First-principles data

With PET-OMAD-S (machine-learned potential), we obtain for KCdSb in P4/nmm an entropy at 298.15 K of 141.51 J/(mol K).
With r²SCAN, we obtain for Ca5Ga2Sn in I4/mcm an E_hull of 1 meV/atom, a cohesive energy (E_coh) of 2.99 eV atom⁻¹, an electronic density of states at the Fermi level N(EF) of 0.53 per eV per atom, a bare linear specific-heat coefficient γb of 10.00 mJ/(mol K²), a volumetric mass density of 3.18 g/cc and an energy of formation including the spin-orbit interaction of -0.576 eV atom⁻¹.